Simulation summary

Al₂Zn₄TiHf (P6̄m2); DFT (r2SCAN); volume of the unit cell 128.1 Å³; number of atoms in the cell 8